Simulation summary

* tetragonal Sr₂Ca₂In₂N (I4₁/amd, No. 141): r²SCAN ρ × λ (worst axis) 102 ×10⁻¹⁶ Ω m²